dicesium neptunyl tetrachloride (Cs₂NpO₂Cl₄) (C2/m) by r2SCAN+U -> E_hull 0.0 meV/atom, theoretical density 4.22 g/cm³
C₃H₄N₉O₃Rb (P-1) by r2SCAN+rVV10 shifted to the HSE06 gap -> n∞ 1.70, optical permittivity ε_opt 2.88, refractive index at a wavelength of 589 nm 1.73, long-wavelength Δn 0.174, optical anisotropy Δn (589 nm) 0.185, Abbe number 28